DFT results

DFT-r2SCAN run on WMo2Fe (Cmmm) finished: plasma frequency = 5.88 eV, rms Fermi velocity = 6.21 ×10⁵ m/s, resistivity times mean free path = 9.63 ×10⁻¹⁶ Ω m², lowest plasma frequency = 3.09 eV, highest plasma frequency = 7.07 eV, resistivity times mean free path along best axis = 7.09 ×10⁻¹⁶ Ω m²